Calculations on SrBiCuOSe₂ (P2₁/m, no. 11) with r2SCAN meta-GGA yield an rms vibrational amplitude of Sr in the a direction at 298 K of 0.101 Å, a square root of the b-axis mean-square displacement of Sr at 298 K of 0.093 Å, a Sr c-axis RMS displacement at 298 K of 0.109 Å, an rms vibrational amplitude of Bi in the a direction at 298 K of 0.115 Å, a square root of the b-axis mean-square displacement of Bi at 298 K of 0.101 Å and a Bi c-axis RMS displacement at 298 K of 0.109 Å.
Calculations on NaZnHSe (R-3m) with r2SCAN meta-GGA yield a Na c-axis RMS displacement at 298 K of 0.167 Å, a r.m.s. amplitude of thermal vibration of Na transverse to the c-axis at T = 298 K of 0.151 Å, a Zn c-axis RMS displacement at 298 K of 0.122 Å, a r.m.s. amplitude of thermal vibration of Zn transverse to the c-axis at T = 298 K of 0.120 Å, a H c-axis RMS displacement at 298 K of 0.150 Å and a r.m.s. amplitude of thermal vibration of H transverse to the c-axis at T = 298 K of 0.204 Å.
With r2SCAN+rVV10, we obtain for ordered Sr₀.₆₂₅Ca₀.₃₇₅Te (R3̄m, no. 166) a Sr c-axis RMS displacement at 298 K of 0.108 Å, a r.m.s. amplitude of thermal vibration of Sr transverse to the c-axis at T = 298 K of 0.107 Å, a Ca c-axis RMS displacement at 298 K of 0.112 Å, a r.m.s. amplitude of thermal vibration of Ca transverse to the c-axis at T = 298 K of 0.113 Å, a Te c-axis RMS displacement at 298 K of 0.103 Å and a r.m.s. amplitude of thermal vibration of Te transverse to the c-axis at T = 298 K of 0.103 Å.
Calculations on AlWO₄ (C2/m, no. 12) with r2SCAN+U yield an rms vibrational amplitude of O in the a direction at 298 K of 0.064 Å, a square root of the b-axis mean-square displacement of O at 298 K of 0.060 Å and an O c-axis RMS displacement at 298 K of 0.064 Å.
Calculations on YRu₂P₂ (I4/mmm, no. 139) with r2SCAN meta-GGA yield an Y c-axis RMS displacement at 298 K of 0.066 Å, a r.m.s. amplitude of thermal vibration of Y transverse to the c-axis at T = 298 K of 0.077 Å, a Ru c-axis RMS displacement at 298 K of 0.071 Å, a r.m.s. amplitude of thermal vibration of Ru transverse to the c-axis at T = 298 K of 0.050 Å, a P c-axis RMS displacement at 298 K of 0.068 Å and a r.m.s. amplitude of thermal vibration of P transverse to the c-axis at T = 298 K of 0.061 Å.
With r2SCAN meta-GGA, we obtain for Th2Pd2In (P4/mbm) a Th c-axis RMS displacement at 298 K of 0.080 Å, a r.m.s. amplitude of thermal vibration of Th transverse to the c-axis at T = 298 K of 0.089 Å, a Pd c-axis RMS displacement at 298 K of 0.103 Å, a r.m.s. amplitude of thermal vibration of Pd transverse to the c-axis at T = 298 K of 0.099 Å, an In c-axis RMS displacement at 298 K of 0.122 Å and a r.m.s. amplitude of thermal vibration of In transverse to the c-axis at T = 298 K of 0.093 Å.
Calculations on Zn₂As₂O₇ (C2/c, no. 15) with r2SCAN meta-GGA yield an rms vibrational amplitude of O in the a direction at 298 K of 0.115 Å, a square root of the b-axis mean-square displacement of O at 298 K of 0.105 Å and an O c-axis RMS displacement at 298 K of 0.118 Å.
With r2SCAN meta-GGA, we obtain for ScPt₂Si (Cmcm, no. 63) an rms vibrational amplitude of Sc in the a direction at 298 K of 0.075 Å, a square root of the b-axis mean-square displacement of Sc at 298 K of 0.072 Å, a Sc c-axis RMS displacement at 298 K of 0.083 Å, an rms vibrational amplitude of Pt in the a direction at 298 K of 0.082 Å, a square root of the b-axis mean-square displacement of Pt at 298 K of 0.070 Å and a Pt c-axis RMS displacement at 298 K of 0.065 Å.
With r2SCAN meta-GGA, we obtain for MgSiTeO₆ (P3̄1c, no. 163) an O c-axis RMS displacement at 298 K of 0.070 Å and a r.m.s. amplitude of thermal vibration of O transverse to the c-axis at T = 298 K of 0.065 Å.
With r2SCAN+rVV10, we obtain for KMgIrCl₆ (P3̄1c, no. 163) a Cl c-axis RMS displacement at 298 K of 0.179 Å and a r.m.s. amplitude of thermal vibration of Cl transverse to the c-axis at T = 298 K of 0.145 Å.
Calculations on AgAuP₃ (C2/m, no. 12) with r2SCAN meta-GGA yield an rms vibrational amplitude of P in the a direction at 298 K of 0.088 Å, a square root of the b-axis mean-square displacement of P at 298 K of 0.097 Å and a P c-axis RMS displacement at 298 K of 0.091 Å.
Calculations on Ag₂GaSbS₄ (Pmn2₁, no. 31) with r2SCAN meta-GGA yield an rms vibrational amplitude of Sb in the a direction at 298 K of 0.125 Å, a square root of the b-axis mean-square displacement of Sb at 298 K of 0.124 Å, a Sb c-axis RMS displacement at 298 K of 0.128 Å, an rms vibrational amplitude of S in the a direction at 298 K of 0.116 Å, a square root of the b-axis mean-square displacement of S at 298 K of 0.127 Å and a S c-axis RMS displacement at 298 K of 0.129 Å.
Calculations on LaCuS₂ (P2₁/c, no. 14) with r2SCAN meta-GGA yield an rms vibrational amplitude of S in the a direction at 298 K of 0.090 Å, a square root of the b-axis mean-square displacement of S at 298 K of 0.086 Å and a S c-axis RMS displacement at 298 K of 0.089 Å.
Calculations on CuPdO₂ (Pmna, no. 53) with r2SCAN meta-GGA yield an rms vibrational amplitude of O in the a direction at 298 K of 0.068 Å, a square root of the b-axis mean-square displacement of O at 298 K of 0.084 Å and an O c-axis RMS displacement at 298 K of 0.084 Å.
With r2SCAN meta-GGA, we obtain for Zr2Se (Pnnm) an rms vibrational amplitude of Zr in the a direction at 298 K of 0.070 Å, a square root of the b-axis mean-square displacement of Zr at 298 K of 0.069 Å, a Zr c-axis RMS displacement at 298 K of 0.069 Å, an rms vibrational amplitude of Se in the a direction at 298 K of 0.070 Å, a square root of the b-axis mean-square displacement of Se at 298 K of 0.074 Å and a Se c-axis RMS displacement at 298 K of 0.067 Å.
With r2SCAN meta-GGA, we obtain for E-type Ho₂Si₂O₇ (Pnma, no. 62) an rms vibrational amplitude of O in the a direction at 298 K of 0.083 Å, a square root of the b-axis mean-square displacement of O at 298 K of 0.082 Å and an O c-axis RMS displacement at 298 K of 0.081 Å.
Calculations on BaSrMgSbAs (Cmc21) with r2SCAN+rVV10 yield an rms vibrational amplitude of As in the a direction at 298 K of 0.093 Å, a square root of the b-axis mean-square displacement of As at 298 K of 0.112 Å and an As c-axis RMS displacement at 298 K of 0.110 Å.
Calculations on HfAu (P4/nmm, no. 129) with r2SCAN meta-GGA yield a Hf c-axis RMS displacement at 298 K of 0.064 Å, a r.m.s. amplitude of thermal vibration of Hf transverse to the c-axis at T = 298 K of 0.065 Å, an Au c-axis RMS displacement at 298 K of 0.073 Å and a r.m.s. amplitude of thermal vibration of Au transverse to the c-axis at T = 298 K of 0.078 Å.
Calculations on La₂FeAlO₆ (R3̄, no. 148) with r2SCAN+U yield a La c-axis RMS displacement at 298 K of 0.074 Å, a r.m.s. amplitude of thermal vibration of La transverse to the c-axis at T = 298 K of 0.070 Å, a Fe c-axis RMS displacement at 298 K of 0.060 Å, a r.m.s. amplitude of thermal vibration of Fe transverse to the c-axis at T = 298 K of 0.060 Å, an Al c-axis RMS displacement at 298 K of 0.058 Å and a r.m.s. amplitude of thermal vibration of Al transverse to the c-axis at T = 298 K of 0.059 Å.
Calculations on Zn₂AlCr₃S₈ (R3̄m, no. 166) with r2SCAN meta-GGA yield a Zn c-axis RMS displacement at 298 K of 0.088 Å, a r.m.s. amplitude of thermal vibration of Zn transverse to the c-axis at T = 298 K of 0.088 Å, an Al c-axis RMS displacement at 298 K of 0.078 Å, a r.m.s. amplitude of thermal vibration of Al transverse to the c-axis at T = 298 K of 0.086 Å, a Cr c-axis RMS displacement at 298 K of 0.072 Å and a r.m.s. amplitude of thermal vibration of Cr transverse to the c-axis at T = 298 K of 0.072 Å.
With r2SCAN meta-GGA, we obtain for Sr₃CaMn₂O₅S₂ (I4̄m2, no. 119) an O c-axis RMS displacement at 298 K of 0.101 Å, a r.m.s. amplitude of thermal vibration of O transverse to the c-axis at T = 298 K of 0.082 Å, a S c-axis RMS displacement at 298 K of 0.097 Å and a r.m.s. amplitude of thermal vibration of S transverse to the c-axis at T = 298 K of 0.108 Å.
Calculations on KSbO3 (R-3) with r2SCAN meta-GGA yield a K c-axis RMS displacement at 298 K of 0.104 Å, a r.m.s. amplitude of thermal vibration of K transverse to the c-axis at T = 298 K of 0.117 Å, a Sb c-axis RMS displacement at 298 K of 0.082 Å, a r.m.s. amplitude of thermal vibration of Sb transverse to the c-axis at T = 298 K of 0.067 Å, an O c-axis RMS displacement at 298 K of 0.095 Å and a r.m.s. amplitude of thermal vibration of O transverse to the c-axis at T = 298 K of 0.093 Å.
With r2SCAN meta-GGA, we obtain for RbKTl₂O₂ (Cm, no. 8) an rms vibrational amplitude of Rb in the a direction at 298 K of 0.144 Å, a square root of the b-axis mean-square displacement of Rb at 298 K of 0.134 Å, a Rb c-axis RMS displacement at 298 K of 0.138 Å, an rms vibrational amplitude of K in the a direction at 298 K of 0.154 Å, a square root of the b-axis mean-square displacement of K at 298 K of 0.143 Å and a K c-axis RMS displacement at 298 K of 0.146 Å.
With r2SCAN+rVV10, we obtain for Ag₃VSe₃S (R3m, no. 160) a S c-axis RMS displacement at 298 K of 0.136 Å and a r.m.s. amplitude of thermal vibration of S transverse to the c-axis at T = 298 K of 0.167 Å.
With r2SCAN meta-GGA, we obtain for BaCuSi₂P₃ (P2₁/m, no. 11) an rms vibrational amplitude of Ba in the a direction at 298 K of 0.110 Å, a square root of the b-axis mean-square displacement of Ba at 298 K of 0.135 Å, a Ba c-axis RMS displacement at 298 K of 0.114 Å, an rms vibrational amplitude of Cu in the a direction at 298 K of 0.158 Å, a square root of the b-axis mean-square displacement of Cu at 298 K of 0.101 Å and a Cu c-axis RMS displacement at 298 K of 0.154 Å.
With r2SCAN+U, we obtain for BiNi₂BP₂O₁₀ (P2₁/m, no. 11) an rms vibrational amplitude of Bi in the a direction at 298 K of 0.072 Å, a square root of the b-axis mean-square displacement of Bi at 298 K of 0.084 Å, a Bi c-axis RMS displacement at 298 K of 0.062 Å, an rms vibrational amplitude of Ni in the a direction at 298 K of 0.075 Å, a square root of the b-axis mean-square displacement of Ni at 298 K of 0.074 Å and a Ni c-axis RMS displacement at 298 K of 0.068 Å.
With r2SCAN+U, we obtain for SrNi₂Fe(PO₄)₃ (Imma, no. 74) an rms vibrational amplitude of O in the a direction at 298 K of 0.083 Å, a square root of the b-axis mean-square displacement of O at 298 K of 0.079 Å and an O c-axis RMS displacement at 298 K of 0.079 Å.
With r2SCAN meta-GGA, we obtain for Ba₃MgPt₂O₉ (P6₃/mmc, no. 194) an O c-axis RMS displacement at 298 K of 0.097 Å and a r.m.s. amplitude of thermal vibration of O transverse to the c-axis at T = 298 K of 0.093 Å.
With r2SCAN+rVV10, we obtain for Ba₂Bi₃ (Immm, no. 71) an rms vibrational amplitude of Ba in the a direction at 298 K of 0.130 Å, a square root of the b-axis mean-square displacement of Ba at 298 K of 0.155 Å, a Ba c-axis RMS displacement at 298 K of 0.109 Å, an rms vibrational amplitude of Bi in the a direction at 298 K of 0.150 Å, a square root of the b-axis mean-square displacement of Bi at 298 K of 0.165 Å and a Bi c-axis RMS displacement at 298 K of 0.114 Å.
With r2SCAN+U+rVV10, we obtain for CrOCl (Pmmn, no. 59) an rms vibrational amplitude of Cr in the a direction at 298 K of 0.062 Å, a square root of the b-axis mean-square displacement of Cr at 298 K of 0.059 Å, a Cr c-axis RMS displacement at 298 K of 0.088 Å, an rms vibrational amplitude of O in the a direction at 298 K of 0.072 Å, a square root of the b-axis mean-square displacement of O at 298 K of 0.060 Å and an O c-axis RMS displacement at 298 K of 0.095 Å.
With r2SCAN+U, we obtain for Sr₂FeF₆ (P2₁/c, no. 14) an rms vibrational amplitude of Sr in the a direction at 298 K of 0.117 Å, a square root of the b-axis mean-square displacement of Sr at 298 K of 0.091 Å, a Sr c-axis RMS displacement at 298 K of 0.108 Å, an rms vibrational amplitude of Fe in the a direction at 298 K of 0.104 Å, a square root of the b-axis mean-square displacement of Fe at 298 K of 0.093 Å and a Fe c-axis RMS displacement at 298 K of 0.110 Å.
With r2SCAN meta-GGA, we obtain for SrAl₂Si₂O₈ (P3̄c1, no. 165) an O c-axis RMS displacement at 298 K of 0.089 Å and a r.m.s. amplitude of thermal vibration of O transverse to the c-axis at T = 298 K of 0.094 Å.